{"compound": "BiCsSr", "space_group": "P4/nmm, No. 129", "method": "PBEsol", "cell volume (6 atoms) [Å³]": 290.4}
{"compound": "La4CuAu", "space_group": "Pnma", "method": "r²SCAN", "cell volume (24 atoms) [Å³]": 701.8}
{"compound": "pyrite-type platinum diantimonide", "space_group": "Pa-3, No. 205", "method": "SevenNet-l3i5 (machine-learned potential)", "cell volume (12 atoms) [Å³]": 281.2, "volume per atom [Å³]": 23.43}
{"compound": "CaCdHP", "space_group": "P63mc, No. 186", "method": "PBEsol", "cell volume (8 atoms) [Å³]": 147.1}
{"compound": "C2SbSc4Sn", "space_group": "P-6m2, No. 187", "method": "LDA", "cell volume (8 atoms) [Å³]": 136.9}
{"compound": "N2Na2Nb", "space_group": "R-3m, No. 166", "method": "r2SCAN+rVV10", "cell volume (hexagonal axes) [Å³]": 228.3, "number of formula units Z": 3}
{"compound": "Zr2CO", "space_group": "Imma", "method": "PBE", "cell volume [Å³]": 405.1, "number of atoms in the cell": 32, "volume per atom [Å³]": 12.66}
{"compound": "Ba2Pd3Zn5", "space_group": "Ibam, No. 72", "method": "r²SCAN", "cell volume (Z = 4) [Å³]": 851.2, "volume per atom [Å³]": 21.28}
{"compound": "Br2F4TiTl2", "space_group": "I4/mmm, No. 139", "method": "r²SCAN", "cell volume [Å³]": 400.9, "number of atoms in the cell": 18}
{"compound": "OS3Si", "space_group": "R-3, No. 148", "method": "r2SCAN+rVV10", "cell volume (hexagonal axes, Z = 18) [Å³]": 1961}
{"compound": "BrPTi", "space_group": "Pmmn, No. 59", "method": "PBE+D3(BJ)", "cell volume (Z = 2) [Å³]": 128.2}
{"compound": "ordered Cs0.5Na0.5H2N", "space_group": "Pm, No. 6", "method": "r²SCAN", "cell volume [Å³]": 131.5, "number of atoms in the cell": 8, "volume per atom [Å³]": 16.43}
{"compound": "N3Sc2Y", "space_group": "P-3m1, No. 164", "method": "r²SCAN", "cell volume [Å³]": 74.76, "number of formula units Z": 1}
{"compound": "CGeSi8Sn2", "space_group": "Cm, No. 8", "method": "r²SCAN", "cell volume [Å³]": 495.5, "number of formula units Z": 2}
{"compound": "Y2CuZn", "space_group": "P4/mmm", "method": "optB86b-vdW", "cell volume [Å³]": 85.29, "number of formula units Z": 1}
{"compound": "B2C13N2", "space_group": "Pc, No. 7", "method": "r2SCAN+rVV10", "cell volume [Å³]": 595.7, "number of atoms in the cell": 68}
{"compound": "AgAl5", "space_group": "C2/m, No. 12", "method": "PET-MAD-S 1.6 (machine-learned potential)", "cell volume [Å³]": 192.7, "number of atoms in the cell": 12}
{"compound": "TiWZn6", "space_group": "P4/mmm, No. 123", "method": "LDA", "cell volume [Å³]": 108.5, "number of formula units Z": 1}
{"compound": "antiperovskite Ca3GeN", "method": "PBE", "cell volume [Å³]": 112.2, "number of formula units Z": 1}
{"compound": "Sc7Co2S2", "space_group": "Imm2", "method": "PET-OMat-S (machine-learned potential)", "cell volume [Å³]": 408.6, "number of atoms in the cell": 22}
{"compound": "nickel disilicide", "space_group": "Fm-3m, No. 225", "method": "LDA", "cell volume (12 atoms) [Å³]": 153.3, "volume per atom [Å³]": 12.78}
{"compound": "FeGaMn", "space_group": "P3m1, No. 156", "method": "r²SCAN", "cell volume [Å³]": 79.44, "number of atoms in the cell": 6, "volume per atom [Å³]": 13.24}
{"compound": "FeMo4Se8", "space_group": "F-43m, No. 216", "method": "MACE-MPA-0 (machine-learned potential)", "cell volume [Å³]": 1070, "number of atoms in the cell": 52}
{"compound": "Tl4Si2Te5Se", "space_group": "P21", "method": "r2SCAN+rVV10", "cell volume [Å³]": 763.2, "number of formula units Z": 2}